Calculated properties

## Y$_2$MgZn$_4$Al$_3$ (No. 115)
r2SCAN results
E_above_hull: 40 meV atom⁻¹
E$_{coh}$: 3.04 eV atom⁻¹
electronic density of states at the Fermi level N(E$_F$): 0.33 per eV per atom
band-structure Sommerfeld coefficient γ$_{band}$: 7.8 mJ/(mol K²)
crystal density: 4.78 g/cc

## MoAs$_2$ (No. 36)
PBEsol+DMFT results
Sommerfeld parameter γ: 1.710 mJ/(mol K²)

## Sc$_5$MgRu$_4$ (No. 123)
r2SCAN results
E_above_hull: 1 meV atom⁻¹
E$_{coh}$: 5.22 eV atom⁻¹
electronic density of states at the Fermi level N(E$_F$): 0.53 per eV per atom
band-structure Sommerfeld coefficient γ$_{band}$: 12.4 mJ/(mol K²)
crystal density: 6.08 g/cc

## YPt$_4$Zn (No. 216)
r2SCAN results
E_above_hull: 101 meV atom⁻¹
E$_{coh}$: 5.53 eV atom⁻¹
electronic density of states at the Fermi level N(E$_F$): 0.33 per eV per atom
band-structure Sommerfeld coefficient γ$_{band}$: 4.74 mJ/(mol K²)
crystal density: 14.71 g/cc
formation enthalpy with spin-orbit coupling: -0.789 eV atom⁻¹

## Sn$_3$As$_4$ (No. 215)
r²SCAN+rVV10 results
isochoric molar heat capacity at 50 K: 65.8 J/(mol K)
isochoric molar heat capacity at 100 K: 121.1 J/(mol K)
isochoric molar heat capacity at 200 K: 157.5 J/(mol K)
isochoric molar heat capacity at 298 K: 166.6 J/(mol K)
isochoric molar heat capacity at 600 K: 172.2 J/(mol K)
isochoric molar heat capacity at 1000 K: 173.6 J/(mol K)

## NaIr4S8 (Cm)
r2SCAN results
E_above_hull: 0.0 meV atom⁻¹
E$_{coh}$: 4.73 eV atom⁻¹
electronic density of states at the Fermi level N(E$_F$): 0.30 per eV per atom
band-structure Sommerfeld coefficient γ$_{band}$: 9.1 mJ/(mol K²)
crystal density: 7.44 g/cc
formation enthalpy with spin-orbit coupling: -0.636 eV atom⁻¹

## CaPt$_5$As (No. 123)
r2SCAN results
E_above_hull: 76 meV atom⁻¹
E$_{coh}$: 5.31 eV atom⁻¹
electronic density of states at the Fermi level N(E$_F$): 0.32 per eV per atom
band-structure Sommerfeld coefficient γ$_{band}$: 5.25 mJ/(mol K²)
crystal density: 15.41 g/cc
formation enthalpy with spin-orbit coupling: -0.496 eV atom⁻¹

## half-Heusler HfIrBi
r2SCAN results
lowest optical-branch frequency at the BZ center (negative for an imaginary mode): 138.4 cm-1
average linear CTE at 300 K: 7.018 ppm/K
thermodynamic Grüneisen parameter γ$_{th}$ at 300 K: 1.758
isobaric heat capacity at 300 K: 73.23 J/(mol K)
third-law entropy at 298.15 K: 117.90 J/(mol K)

## TaPd$_2$Al (No. 123)
PBEsol+DMFT results
Sommerfeld parameter γ: 4.924 mJ/(mol K²)

## NiPt$_3$Zn$_4$ (No. 139)
r2SCAN results
E_above_hull: 10 meV atom⁻¹
E$_{coh}$: 3.98 eV atom⁻¹
electronic density of states at the Fermi level N(E$_F$): 0.23 per eV per atom
band-structure Sommerfeld coefficient γ$_{band}$: 4.24 mJ/(mol K²)
crystal density: 13.83 g/cc
formation enthalpy with spin-orbit coupling: -0.509 eV atom⁻¹

## Cu$_3$Te$_2$S (No. 63)
r2SCAN results
E_above_hull: 12 meV atom⁻¹
E$_{coh}$: 3.34 eV atom⁻¹
electronic density of states at the Fermi level N(E$_F$): 0.32 per eV per atom
band-structure Sommerfeld coefficient γ$_{band}$: 4.50 mJ/(mol K²)
crystal density: 6.16 g/cc
formation enthalpy with spin-orbit coupling: -0.142 eV atom⁻¹

## ordered Sc$_2$Mg$_{0.5}$Zn$_{0.5}$ (No. 123)
r2SCAN results
E_above_hull: 26 meV atom⁻¹
E$_{coh}$: 3.35 eV atom⁻¹
electronic density of states at the Fermi level N(E$_F$): 0.70 per eV per atom
band-structure Sommerfeld coefficient γ$_{band}$: 4.92 mJ/(mol K²)
crystal density: 3.32 g/cc

## ordered Mg$_{0.6}$Zn$_{0.4}$ (No. 71)
r2SCAN results
E_above_hull: 39 meV atom⁻¹
E$_{coh}$: 1.68 eV atom⁻¹
electronic density of states at the Fermi level N(E$_F$): 0.27 per eV per atom
band-structure Sommerfeld coefficient γ$_{band}$: 0.64 mJ/(mol K²)
crystal density: 3.55 g/cc

## B2 TiPt (No. 221)
PBEsol+DMFT results
Sommerfeld parameter γ: 7.616 mJ/(mol K²)

## LiBa$_2$Mg$_2$Ga$_5$N$_8$ (No. 10)
r²SCAN, harmonic, at constant volume results
C$_v$ (r2SCAN, harmonic, T = 298 K): 346 J/(mol K)

## V2C (Pbcn)
r²SCAN+DMFT at 600 K with a fixed double counting, paramagnetic results
DMFT-calculated electronic gap of the paramagnet: 0.0 eV
mass renormalisation factor within DMFT: 1.21
γ per formula unit (DMFT): 3.8 mJ/(mol K²)
largest DMFT instantaneous on-site magnetic moment (z component): 1.77 μ_B
max. long-lived local moment m$_z$ (DMFT, PM phase): 0.10 μ_B
measured: VC0.5 (alloy, orthorhombic, Pbcn): band gap 0 eV (a metal, no gap), Sommerfeld coefficient 2.27 mJ/(mol K²)